Computed values

According to r2SCAN+rVV10, the (11-1) face of O4 Re1 Ti1 [P2/c, No. 13] has an E_surf of 1.52 J m-2.

According to r²SCAN, Ga2 Pd1 Rh1 Sr1 [I-4m2, No. 119] has an absolute value of the nuclear quadrupole coupling constant of gallium of 9.38 MHz and a maximum gallium nuclear quadrupole resonance (NQR) frequency of 4.71 MHz.

According to r²SCAN, Mg3Pd2Ga [Fd-3m] has an interband contribution to ε2 at 0.5 eV of 95, an interband contribution to ε2 at 0.75 eV of 44, an interband contribution to ε2 at 1 eV of 26, an interband contribution to ε2 at 1.25 eV of 20, an interband contribution to ε2 at 1.5 eV of 18 and an interband contribution to ε2 at 2 eV of 23.

At the r2SCAN+rVV10 level, Ba1 S3 Sn1 [Pnma, No. 62] shows an indirect-gap exciton binding energy corrected for screening by lattice polarization of 0.0669 eV, a lowest exciton binding energy including phonon screening of 0.0669 eV, a lowest-exciton radius r_exc including lattice polarization of 8.0 Å, an energy below which phonons contribute 90% of the ionic screening of 41 meV and a relative lowering of the binding energy Eb of the lowest-lying exciton, direct or indirect, by lattice polarization of 55 %.

According to r²SCAN, Nb2 Rh5 Si1 [Pbam, No. 55] has an unscreened Drude plasma energy of 2.52 eV, a lowest unscreened intraband plasma energy over electric-field directions of 2.44 eV, an energy of the lowest-lying plasmon of 23.69 eV, a solar absorptance at zero transmittance of 43 %, a visible light transmittance of a 10 nm film of 13 % and a bandwidth of hyperbolic dispersion of 0.00 eV.

According to HSE06, ordered CsPbICl1.5Br0.5 [Amm2, No. 38] ([100]–[001] shear strain: +1.8%) has a calculated minimum vertical band gap of 2.385 eV, a strain energy per atom of 0.201 meV atom⁻¹ and a shear stress component of 0.089 GPa.

At the r²SCAN level, In1 Sr6 Zn5 [Cmmm, No. 65] shows an interband contribution to ε2 at 0.5 eV of 68, an interband contribution to ε2 at 0.75 eV of 44, an interband contribution to ε2 at 1 eV of 21, an interband contribution to ε2 at 1.25 eV of 12, an interband contribution to ε2 at 1.5 eV of 11 and an interband contribution to ε2 at 2 eV of 12.

At the r2SCAN+rVV10 level, C7H5Cl6OSb [P2_1/m, No. 11] shows a mean atoms-in-molecules (AIM) charge on Sb of 2.45 e, a mean atoms-in-molecules (AIM) charge on H of 0.10 e, a mean atoms-in-molecules (AIM) charge on C of 0.13 e, a mean atoms-in-molecules (AIM) charge on O of -1.22 e and a mean atoms-in-molecules (AIM) charge on Cl of -0.44 e.

At the r²SCAN level, Pb1 Si5 [C2/m, No. 12] (+2.4% isotropic strain within the (001) plane) shows a lowest optical-branch frequency at the BZ center (negative for an imaginary mode) of 42.49 1/cm.

At the r²SCAN level, the (11-21) face of As2 Ca1 Mn2 [P-3m1, No. 164] (terminated by Mn over As, from the bulk band edges) shows a surface EA of 3.79 eV.

According to r2SCAN+rVV10, Ba1 Bi2 Pt1 [Cmcm, No. 63] has a D(EF) of 0.35 per eV per atom.

According to HSE06, Cu1 In1 Pd1 Ti1 [F-43m, No. 216] has a lowest optical-branch frequency at the BZ center (negative for an imaginary mode) of 116.6 1/cm.